Computed values

| compound | space group | case | functional | remark | result |
|---|---|---|---|---|---|
| Ti2CoGe2 | C2/m, #12 | - | r²SCAN | - | ratio of absorption cross-section to particle volume for a small sphere suspended in water at wavelengths of 400 to 700 nm 14 μm²/μm³; ratio of absorption cross-section to particle volume for a small sphere suspended in water at wavelengths of 700 to 1350 nm 4.7 μm²/μm³ |
| Ba10MgCd | I4/mmm, #139 | - | PBEsol | - | lowest optical phonon frequency at Γ (imaginary shown as negative) 27.17 cm^-1 |
| Ti3Pb on ZrO2 | - | - | r²SCAN | a learned potential made the glass; this method failed a lab check: effective work function on HfO₂ | effective work function 3.76 eV |
| NiF3(10-11) surface | R-3, #148 | terminated by F over F and Ni, from the bulk band edges | HSE06 | The electron affinity lies outside the usual range, so it may be wrong | surface ionization energy 11.94 eV |
| Li3PbMnO6 | P1, #1 | - | r²SCAN | - | electron effective mass at 6° from [01−1] 10 m_e; electron effective mass at 13° from [110] 29 m_e |
| Mg4Ni2In3 | C2/m, #12 | - | r²SCAN | metallic, and in good metals electrons carry most of the heat | Pugh's ratio B/G 2.00; longitudinal wave velocity 4.47 km s⁻¹; v_t 2.45 km s⁻¹; average acoustic velocity 2.73 km s⁻¹; Debye temperature 304 K; minimum lattice thermal conductivity κ_min 0.73 W m⁻¹ K⁻¹ |
| Li3PSe4 | Pmn21, #31 | - | PBE0 | - | calculated minimum direct band gap 3.734 eV |
| Mg2IrGe | P63/mmc, #194 | - | r²SCAN | - | Im ε_inter at ħω = 3 eV 9.0; Im ε_inter at ħω = 5 eV 9.5 |
| PbTi2SiO6 | Fm-3m, #225 | under an applied pressure of 8 GPa | optB86b-vdW | doubtful | average electron effective mass 0.62 m_e |
| NaAgPuCl5 | C2/c, #15 | - | HSE06 | - | calculated E_g 3.38 eV |
| Hf4AuZnC2(11-20) surface | P-6m2, #187 | thickness t = 8.1 Å | r2SCAN+SOC | doubtful: it includes the strain energy of another functional's geometry | surface energy σ 2.06 J m⁻² |
| TaZn2Ga | P4/mmm, #123 | - | r²SCAN | - | ⟨V_Bader⟩(Ta) 15.8 Å3; ⟨V_Bader⟩(Zn) 13.9 Å3; ⟨V_Bader⟩(Ga) 15.7 Å3 |
| BiMgF5 | P21/c, #14 | - | r²SCAN | - | calculated E_g 5.49 eV |
| BaCa3Zn4Sn4 | Cm, #8 | - | PBEsol | - | ΔE_f -0.53 eV per atom |
| PbSnHgTe3 | Imm2, #44 | - | PET-OMat-S (machine-learned potential) | without LO-TO splitting | top zone-centre optical mode 104 cm^-1 |
| AuLi | P213 | on the lattice of AuZn | PBEsol | - | electronic density of states near the Fermi level (within about 0.2 eV) 0.237 states/eV per atom |
| Ti3VC4(110) surface | Cmmm, #65 | terminated by a half layer of Ti over 2 C | r²SCAN | - | surface energy σ 4.20 J m⁻² |
| Cs2K3AuP2 | P63/mmc | - | r2SCAN+rVV10 | - | main component V_zz of the EFG tensor at Cs -2.69 ×10²¹ V/m²; cesium electric field gradient (EFG) asymmetry parameter 0.00; magnitude of the Cs quadrupole coupling constant 0.223 MHz; highest-frequency Cs NQR line 0.048 MHz; main component V_zz of the EFG tensor at P 2.23 ×10²¹ V/m²; phosphorus electric field gradient (EFG) asymmetry parameter 0.00 |
| CaAl2SiN4 | Pmn21, #31 | evaluated at temperature T = 600 K | r²SCAN | - | lattice contribution to the thermal conductivity along a within one grain of size 100 nm 9.3 W m⁻¹ K⁻¹; κ_L along b in a single 100 nm grain 6.5 W m⁻¹ K⁻¹; phonon thermal conductivity in the c direction inside one 100 nm grain 10 W m⁻¹ K⁻¹ |
| Mg4Zn2Al | R-3m, #166 | - | r²SCAN | - | shortest Mg–Zn bond length 2.73 Å; shortest Mg–Al bond length 2.89 Å |
| Sr2ScGaS5 | Cmc21 | Ga on Sc's site | r2SCAN with HSE06 band edges | - | ZPL position for electron capture by a center of charge +1 2.47 eV; structural relaxation energy after a defect of charge +1 captures an electron 1.07 eV; mean phonon energy of the q → q − 1 electron-capture transition with q = +1 25 meV; classical barrier for nonradiative electron capture in the +1 charge state 0.46 eV; PL band maximum ħω_max for radiative capture of a CBM electron in charge state +1 1.40 eV; 300 K emission peak width (FWHM) for capture of a CBM electron by the +1 charge state 0.57 eV |
| SrN3I | P21/m, #11 | - | r²SCAN | - | ΔE_f -0.74 eV per atom |
| AgAl7 | C2/m, #12 | at the lattice parameters of CuAl7 | PBEsol | - | intrinsic resistivity at 300 K 5.6 μΩ cm |
| amorphous Ti-doped SiO2 (8 cation % Ti) | - | - | r2SCAN+rVV10 | a learned potential made the glass | Cahill-Pohl minimum thermal conductivity at 300 K 1.0 W m⁻¹ K⁻¹; high-temperature minimum thermal conductivity (Cahill model) 1.2 W m⁻¹ K⁻¹; longitudinal wave velocity 5.71 km s⁻¹; S-wave velocity 3.45 km s⁻¹ |
| CuAgGe2N2O2 | Pm | - | MACE-MPA-0 (machine-learned potential) | - | lowest optical phonon frequency at Γ (imaginary shown as negative) 61.87 cm^-1 |
| Fe2InS2 | I4/mmm, #139 | - | AM05 | - | calculated E_g 0.00 eV |
| Hg3Cd8MoTe12 | P1, #1 | - | r2SCAN+rVV10 | - | ΔE_f -0.29 eV per atom |
| Ir(111) deposited on Sr-terminated orthorhombic perovskite-structured SrHfO3(010) | - | - | r2SCAN+rVV10 | this method failed a lab check: a work of adhesion's change between two substrates | interface separation energy 1.04 J m⁻²; adhesion work (no more than twice the surface energy of the metal) 1.04 J m⁻²; angle of contact 130 ° |
| CsLa2Ir6Al2As4 | I4/mmm, #139 | - | r²SCAN | - | density 10.35 g/cm^3; energy relative to competing phases 177 meV/atom; E_coh 5.43 eV per atom; density of states at the Fermi level 0.69 per eV per atom |
| Bi4As2Se3 | P-3m1, #164 | uniaxial strain ∥ [1-100]: -3%, transverse dimensions constant | SevenNet-l3i5+D3(BJ) (machine-learned potential) | - | lowest optical phonon frequency at Γ (imaginary shown as negative) 31.11 cm^-1 |
| AlV3O9 | C2/c, #15 | p-type carriers | r2SCAN+SOC | The holes are so heavy that they may hop rather than move in bands, which the calculation assumes | S (300 K, doping 1e+18 cm⁻³) 754 μV/K; S (300 K, doping 1e+19 cm⁻³) 556 μV/K; S (300 K, doping 1e+20 cm⁻³) 357 μV/K; S (300 K, doping 1e+21 cm⁻³) 152 μV/K |
| Y2CrNiSi2C | Cm | - | r²SCAN | - | electronic density of states at the Fermi level N(E_F) 0.44 per eV per atom |